Computed values

AM05 gives Sc3Se2S2 (C2/m) (+2% biaxial strain in the (001) plane) a density of states within about 0.2 eV of the Fermi level of 0.319 states/eV per atom. r²SCAN+SOC predicts that K2Hg2Te2Se (C2/m) has a valence split off energy of 0.52 eV, a valence spin splitting of 0.00 meV, a valence spin splitting coefficient α of 0.00 eV Å, a conduction spin splitting of 0.00 meV and a conduction spin splitting coefficient α of 0.00 eV Å. DFT-r2SCAN predicts that intermetallic ZrTi2Nb (Fm-3m) has an energy of formation of 0.08 eV/atom. DFT-HSE06 predicts that intermetallic BaMgCu (P4/nmm) (+2% biaxial strain in the (001) plane) has a calculated band gap of 0.00 eV. HSE06 with r²SCAN's spin-orbit shift predicts that 1L-ZrSSe/1L-ZrS2 has a calculated lower sheet's gap of 1.98 eV and a calculated upper sheet's gap of 1.38 eV. r²SCAN+rVV10 predicts that F-43m AlP(110) on P-6m2 InSe(0001), fit 2 has a work of separation of 0.199 J/m², a shortest distance across of 3.56 Å and an interface dipole of 0.0252 eV. DFT-PBEsol gives intermetallic VW2Pd12 (I4/m) a volume of 14.4 Å³/atom. DFT-r2SCAN gives AlN3 (aluminum nitride) (C2) a net moment of 0.00 μB/atom.